DFT results

DFT (LDA) predicts that Zn2SSe in Cm ([100] axis strained uniaxially by -0.5%) has an effective mass of electrons of 0.13 m0.

r2SCAN+rVV10 gives C6H12O4·H2O in C2 an effective mass of electrons of 2.60 m0.

DFT (r2SCAN) predicts that InGaAl8As4P6 in Pm (-1.5% equibiaxial strain in (001)) (remark: doubtful) has an effective mass of electrons of 0.34 m0.

rev-vdW-DF2 gives a sheet of SnGeSb4Te8 in C2/m (1 layer) an effective mass of electrons of 0.10 m0.

rVV10 predicts that C2H16B9N in P2_1 (remark: doubtful) has an effective mass of electrons of 2.00 m0.

r2SCAN+rVV10 predicts that Na3PbIn3Br8 in R-3m has an effective mass of electrons of 0.56 m0.

TPSS gives marcasite FeS2 in Pnnm an effective mass of electrons of 1.59 m0.

hybrid DFT (HSE06) predicts that β-SnSe in Cmcm (-3% equibiaxial strain in (001)) has an effective mass of electrons of 0.16 m0.

TM predicts that Tl2CdGeS4 in I-42m has an effective mass of electrons of 0.46 m0.

r2SCAN+rVV10 predicts that Fr3Cu3Sb2 in R-3m has an effective mass of electrons of 0.36 m0.

DFT-PBEsol gives Be3CdTe4 in Cm an effective mass of electrons of 0.43 m0.

r2SCAN+rVV10 predicts that C15H16FeO2 in P2_1 has an effective mass of electrons of 8.70 m0.